DFT results

Formula & Space group & System & Method & Result \\
\hline
Ag4Sb3S8 & R-3m & - & r²SCAN & interband imaginary permittivity ε″ at 0.5 eV 12; interband imaginary permittivity ε″ at 0.75 eV 2.6; interband imaginary permittivity ε″ at 1 eV 1.5; interband imaginary permittivity ε″ at 1.25 eV 1.2; interband imaginary permittivity ε″ at 1.5 eV 2.6; interband imaginary permittivity ε″ at 2 eV 4.1 \\
CoPd$_5$GeSi$_2$ & Amm2 & - & SOGGA11 & volume per atom 15 A^3/atom \\
LaPd$_5$Sn$_2$ & Immm & - & r²SCAN & L* 75; CIE a* 1; b* coordinate in CIELAB colour space 3; chroma C* 3 \\
B20 RuGe & - & substitutional Li impurity at the Ru site, 1 of 16 replaced & PBEsol & substitution energy E$_{sub}$ -0.4 eV \\